Task: estimate the r2SCAN result for the MgZrPdZn (110) surface in F-43m, no. 216 (4.6 Å film).
Answer: E_surf 1.44 J/m²

Task: estimate the r2SCAN result for the (1-10) surface of Ni7PdSn8 in P-1 (no spin).
Answer: E_surf 1.20 J/m²

Task: estimate the r2SCAN+rVV10 result for the (100) surface of LiRuIn2 in Fm-3m.
Answer: E_surf 1.51 J/m²

Q: What does r2SCAN give for the Nb4InC2P (11-20) surface in P-6m2, no. 187 (6.4 Å film)?
A: The E_surf is 2.42 J/m².

Task: estimate the r2SCAN result for the Ti2Ga2Al (100) surface in P4/m, no. 83.
Answer: E_surf 1.74 J/m²

Task: estimate the r2SCAN+rVV10 result for the (110) surface of irarsite (IrAsS) in P213.
Answer: E_surf 2.24 J/m²

Task: estimate the r2SCAN result for the BiIn28Ga3O48 (1-11) surface in P-1, no. 2.
Answer: E_surf 1.00 J/m²

Q: What does WC give for the ordered PbSe0.8Te0.2 (110) surface in I4/mmm, no. 139 (12.4 Å film) (remark: doubtful: it includes the strain energy of another functional's geometry)?
A: The E_surf is 0.16 J/m².